ZrHf₃Sc₂N₆ in C2/m / r²SCAN / daylight through a 10 nm film: 80 % / width of hyperbolic range: 0.00 eV / mean interband ε2 from 800 to 2500 nm: 18
YLaC₄ in C2/m / r²SCAN / daylight through a 10 nm film: 85 % / width of hyperbolic range: 0.00 eV / mean interband ε2 from 800 to 2500 nm: 4.5
Pb₂NaCs₃F₉ in P3̄m1 / r²SCAN / daylight through a 10 nm film: 98 % / width of hyperbolic range: 0.42 eV / mean interband ε2 from 800 to 2500 nm: 1.2
Zr₂GaSrN₄ in Cmcm / r²SCAN / daylight through a 10 nm film: 58 % / width of hyperbolic range: 0.98 eV / mean interband ε2 from 800 to 2500 nm: 1.8
Hg₄K₃ in Immm / r²SCAN / daylight through a 10 nm film: 74 % / width of hyperbolic range: 0.38 eV / mean interband ε2 from 800 to 2500 nm: 11
Sr₄N₂Br in R3̄m / r²SCAN+rVV10 / daylight through a 10 nm film: 76 % / width of hyperbolic range: 0.58 eV / mean interband ε2 from 800 to 2500 nm: 0.09
CuSBr in P-3m1 / r²SCAN+rVV10 / daylight through a 10 nm film: 88 % / width of hyperbolic range: 0.00 eV / mean interband ε2 from 800 to 2500 nm: 28
Ag₃K₄Cl₁₀ in I4/mmm / r²SCAN+rVV10 / daylight through a 10 nm film: 91 % / width of hyperbolic range: 0.07 eV / mean interband ε2 from 800 to 2500 nm: 8.2
Hf2Zr3NbN6 in C2/m / r²SCAN / daylight through a 10 nm film: 44 % / width of hyperbolic range: 0.00 eV / mean interband ε2 from 800 to 2500 nm: 56
Tl₂RbCs₂Br₇ in I4/mmm / r²SCAN+rVV10 / daylight through a 10 nm film: 84 % / width of hyperbolic range: 0.41 eV / mean interband ε2 from 800 to 2500 nm: 1.3
2H-Au / r²SCAN / daylight through a 10 nm film: 48 % / width of hyperbolic range: 0.00 eV / mean interband ε2 from 800 to 2500 nm: 0.37
Au₃Ca₅ in P6₃/mcm / r²SCAN / daylight through a 10 nm film: 43 % / width of hyperbolic range: 0.00 eV / mean interband ε2 from 800 to 2500 nm: 35
La₈O₅N₃ in R3̄m / r²SCAN / daylight through a 10 nm film: 92 % / width of hyperbolic range: 0.00 eV / mean interband ε2 from 800 to 2500 nm: 1.9
Sr₂N in P3̄m1 / r²SCAN+rVV10 / daylight through a 10 nm film: 63 % / width of hyperbolic range: 0.83 eV / mean interband ε2 from 800 to 2500 nm: 0.08